DFT results

compound & symmetry & case & method & remark & result & experiment \\
\hline
NiCoRu & P3m1 & - & PBEsol+DMFT & - & electronic specific heat coefficient C$_{el}$/T 34.08 mJ/(mol K²) & - \\
MnCoN$_{2}$ & R3m & - & DFT (r2SCAN) & - & distance to the convex hull 103 meV atom⁻¹; cohesive energy per atom 4.58 eV/atom; DOS at the Fermi level 0.31 per eV per atom; band-structure Sommerfeld coefficient γ$_{band}$ 2.88 mJ/(mol K²); density ρ 5.75 g/cm^3 & - \\
Sn$_{2}$InGeTe$_{4}$ & P2/m & - & r2SCAN+rVV10 & - & distance to the convex hull 60 meV atom⁻¹; cohesive energy per atom 3.18 eV/atom; DOS at the Fermi level 0.37 per eV per atom; band-structure Sommerfeld coefficient γ$_{band}$ 6.88 mJ/(mol K²); density ρ 6.54 g/cm^3; SOC-corrected formation energy -0.216 eV/atom & - \\
SnPdMg$_{3}$ & Pmma & - & DFT (r2SCAN) & - & distance to the convex hull 95 meV atom⁻¹; cohesive energy per atom 2.85 eV/atom; DOS at the Fermi level 0.28 per eV per atom; band-structure Sommerfeld coefficient γ$_{band}$ 3.35 mJ/(mol K²); density ρ 4.80 g/cm^3; SOC-corrected formation energy -0.347 eV/atom & - \\
rutile lead dioxide (PbO2) & - & - & DFT (r2SCAN) & - & distance to the convex hull 0.0 meV atom⁻¹; cohesive energy per atom 3.80 eV/atom; DOS at the Fermi level 0.04 per eV per atom; band-structure Sommerfeld coefficient γ$_{band}$ 0.30 mJ/(mol K²); density ρ 9.39 g/cm^3; SOC-corrected formation energy -0.877 eV/atom & cohesive energy 3.34 eV per atom (heats of formation), density 9.643 g/cm³ (293 K), formation enthalpy -277 kJ/mol, or -0.957 eV/atom (rutile, 298 K) \\
Ge$_{2}$As$_{3}$Te$_{5}$ glass & - & - & r2SCAN+rVV10 & a learned potential made the glass & vibrational entropy (300 K) 5.36 k_B per atom; ZPE 22.6 meV atom⁻¹ & - \\
TiTaSi & Fmmm & - & PBEsol+DMFT & - & electronic specific heat coefficient C$_{el}$/T 4.827 mJ/(mol K²) & - \\
CuBa$_{2}$TeO$_{6}$ & I4/mmm & - & DFT (r2SCAN) & - & vibrational contribution to the entropy at 50 K 19 J/(mol K); vibrational contribution to the entropy at 100 K 70 J/(mol K); vibrational contribution to the entropy at 200 K 167 J/(mol K); vibrational contribution to the entropy at 298 K 242 J/(mol K); vibrational contribution to the entropy at 600 K 398 J/(mol K); vibrational contribution to the entropy at 1000 K 521 J/(mol K) & - \\
WC-type niobium nitride (NbN) & P$\bar{6}$m2 & - & DFT (r2SCAN) & - & distance to the convex hull 6 meV atom⁻¹; cohesive energy per atom 6.94 eV/atom; DOS at the Fermi level 0.08 per eV per atom; band-structure Sommerfeld coefficient γ$_{band}$ 0.40 mJ/(mol K²); density ρ 8.17 g/cm^3 & NbN (NaCl type, Fm-3m): cohesive energy 7.405 eV per atom; NbN (phase not stated): Sommerfeld coefficient 2.6 mJ/(mol K²) (low-temperature specific heat), density 8470 kg/m³ \\
PtRh$_{2}$LaB & P4/mmm & - & PBEsol+DMFT & - & electronic specific heat coefficient C$_{el}$/T 0.990 mJ/(mol K²) & - \\
Al$_{3}$IrPtRh & P4mm & - & DFT (PBEsol) & - & lowest Γ-point phonon frequency excluding acoustic modes (imaginary reported as negative) 59.30 cm⁻¹; linear CTE α$_{avg}$ (300 K) 10.23 ppm/K; overall Grueneisen parameter (T = 300 K) 2.424; isobaric heat capacity C$_{p}$ at T = 300 K 139.44 J/(mol K); S(298.15 K) 181.50 J/(mol K) & - \\
CdInPTe & R3m & - & DFT (r2SCAN) & - & lowest Γ-point phonon frequency excluding acoustic modes (imaginary reported as negative) 37.74 cm⁻¹; linear CTE α$_{avg}$ (300 K) 5.802 ppm/K; overall Grueneisen parameter (T = 300 K) 0.686; isobaric heat capacity C$_{p}$ at T = 300 K 94.68 J/(mol K); S(298.15 K) 157.80 J/(mol K) & - \\
TiTaGe$_{2}$ & P2/m & - & PBEsol+DMFT & - & electronic specific heat coefficient C$_{el}$/T 5.432 mJ/(mol K²) & - \\
Pd$_{3}$V & P6$_{3}$/mmc & - & PBEsol+DMFT & - & electronic specific heat coefficient C$_{el}$/T 27.704 mJ/(mol K²) & - \\
FeRhCaP$_{2}$ & F222 & - & PBEsol+DMFT & - & electronic specific heat coefficient C$_{el}$/T 11.245 mJ/(mol K²) & - \\
Tl$_{3}$BSe$_{3}$ & P2$_{1}$/m & - & r2SCAN+rVV10 & - & vibrational contribution to the entropy at 50 K 100.8 J/(mol K); vibrational contribution to the entropy at 100 K 184.8 J/(mol K); vibrational contribution to the entropy at 200 K 283.5 J/(mol K); vibrational contribution to the entropy at 298 K 345.8 J/(mol K); vibrational contribution to the entropy at 600 K 462.0 J/(mol K); vibrational contribution to the entropy at 1000 K 549.5 J/(mol K) & - \\
CuTbSi & P6$_{3}$/mmc & - & DFT (r2SCAN) & - & distance to the convex hull 0.0 meV atom⁻¹; DOS at the Fermi level 0.39 per eV per atom; band-structure Sommerfeld coefficient γ$_{band}$ 2.73 mJ/(mol K²); density ρ 7.43 g/cm^3 & - \\
V4S5Se2Te & P3m1 & - & PBEsol+DMFT & - & electronic specific heat coefficient C$_{el}$/T 58.21 mJ/(mol K²) & - \\
AlC4N2H4Br3 & C2/c & - & r2SCAN+rVV10 & - & vibrational contribution to the entropy at 50 K 43 J/(mol K); vibrational contribution to the entropy at 100 K 98 J/(mol K); vibrational contribution to the entropy at 200 K 182 J/(mol K); vibrational contribution to the entropy at 298 K 245 J/(mol K); vibrational contribution to the entropy at 600 K 393 J/(mol K); vibrational contribution to the entropy at 1000 K 531 J/(mol K) & - \\
SrPdSn & C2/m & - & DFT (r2SCAN) & - & distance to the convex hull 21 meV atom⁻¹; cohesive energy per atom 3.84 eV/atom; DOS at the Fermi level 0.48 per eV per atom; band-structure Sommerfeld coefficient γ$_{band}$ 3.42 mJ/(mol K²); density ρ 6.48 g/cm^3; SOC-corrected formation energy -0.784 eV/atom & - \\
CdErCsTe$_{3}$ & Cmcm & - & r2SCAN+rVV10 & - & C$_{v}$(50 K) 90.0 J/(mol K); C$_{v}$(100 K) 128.4 J/(mol K); C$_{v}$(200 K) 143.4 J/(mol K); C$_{v}$(298 K) 147.0 J/(mol K); C$_{v}$(600 K) 148.8 J/(mol K); C$_{v}$(1000 K) 149.4 J/(mol K) & - \\
PtY$_{2}$Se & Cmcm & - & DFT (r2SCAN) & - & distance to the convex hull 22 meV atom⁻¹; cohesive energy per atom 5.80 eV/atom; DOS at the Fermi level 0.64 per eV per atom; band-structure Sommerfeld coefficient γ$_{band}$ 6.04 mJ/(mol K²); density ρ 8.03 g/cm^3; SOC-corrected formation energy -1.680 eV/atom & - \\
C40 vanadium disilicide & P6$_{4}$22 & spin-orbit: if heavy & r2SCAN with the coupling to phonons & - & linear specific heat coefficient γ$_{el}$ (r2SCAN, incl. any SOC correction) 6.31 mJ/(mol K²) & Sommerfeld coefficient 6.06 mJ/(mol K²) (low-temperature specific heat) \\
NiSe & R-3m & sheet, 1 layer & PBEsol+DMFT & - & electronic specific heat coefficient C$_{el}$/T 4.544 mJ/(mol K²) & - \\